First-principles data

| compound | space group | system | functional | remark | result |
|---|---|---|---|---|---|
| Mg2GeSe4 | Pnma | Se vacancy, site 8d at 0.17 0.52 0.25, in the growth that favours it most | r²SCAN with HSE06 band edges | further charges may be stable | formation energy at the VBM for charge state +2 -0.06 eV; formation energy at the VBM for charge state +1 0.65 eV; formation energy at the VBM for charge state 0 1.41 eV |
| Mg2C3 | Pnnm | Si on C's site, site 4g at 0.21 0.88 0, in the growth that favours it most | r²SCAN with HSE06 band edges | - | formation energy at the VBM for charge state +2 2.80 eV; formation energy at the VBM for charge state +1 2.25 eV; formation energy at the VBM for charge state 0 2.85 eV |
| NASICON-type NaHf₂(AsO₄)₃ | - | Si(As), in the growth limit that most favours this defect | r²SCAN with HSE06 band edges | further charges may be stable | formation energy at the VBM for charge state +1 2.44 eV; formation energy at the VBM for charge state 0 1.62 eV; formation energy at the VBM for charge state -1 3.40 eV |
| LaSb₃O₉ | Cmcm, No. 63 | Oᵢ, in the growth limit that most favours this defect | r²SCAN with HSE06 band edges | - | formation energy at the VBM for charge state +1 1.19 eV; formation energy at the VBM for charge state 0 2.94 eV; formation energy at the VBM for charge state -2 7.91 eV |
| CaGaO(BO3) | Ccc2 | B vacancy, in the growth that favours it most | r²SCAN with HSE06 band edges | - | formation energy at the VBM for charge state -3 15.66 eV |
| low-temperature germanium disulfide | Fdd2, No. 43 | V(S), 16b site (0.06, 0.37, 0.82), under growth conditions most favorable to the defect | r²SCAN+rVV10 with HSE06 band edges | - | formation energy at the VBM for charge state +2 -0.83 eV; formation energy at the VBM for charge state +1 0.57 eV; formation energy at the VBM for charge state 0 0.95 eV; formation energy at the VBM for charge state -1 3.38 eV; formation energy at the VBM for charge state -2 6.17 eV |
| zinc tin antimonide | I4̄2d, No. 122 | Hᵢ, in the growth limit that most favours this defect | r²SCAN+rVV10 with HSE06 band edges | - | formation energy at the VBM for charge state +1 1.49 eV; formation energy at the VBM for charge state -1 2.18 eV |
| IrSbAs | P2₁/c, No. 14 | N(As), in the growth limit that most favours this defect | r²SCAN with HSE06 band edges | further charges may be stable | formation energy at the VBM for charge state +2 3.73 eV; formation energy at the VBM for charge state +1 3.53 eV; formation energy at the VBM for charge state 0 3.46 eV; formation energy at the VBM for charge state -2 6.12 eV |
| KLaTe₂ | R3̄m, No. 166 | Ba(K), in the growth limit that most favours this defect | r²SCAN+rVV10 with HSE06 band edges | - | formation energy at the VBM for charge state +1 -1.77 eV; formation energy at the VBM for charge state 0 0.38 eV |
| BaNiO₂ | Cmcm, No. 63 | Oᵢ, in the growth limit that most favours this defect | r²SCAN with HSE06 band edges | - | formation energy at the VBM for charge state -2 2.92 eV |
| NaAu(IO₃)₄ | P1, No. 1 | V(Au), chemical potential limit: equilibrium with host decomposition phases | r²SCAN with HSE06 band edges | further charges may be stable | formation energy at the VBM for charge state +3 -1.44 eV; formation energy at the VBM for charge state +2 -0.54 eV; formation energy at the VBM for charge state +1 -0.04 eV; formation energy at the VBM for charge state 0 2.48 eV; formation energy at the VBM for charge state -1 4.43 eV; formation energy at the VBM for charge state -2 7.07 eV |
| rocksalt calcium selenide | - | La(Ca), in the growth limit that most favours this defect | r²SCAN+rVV10 with HSE06 band edges | - | formation energy at the VBM for charge state +1 -2.10 eV; formation energy at the VBM for charge state 0 0.82 eV |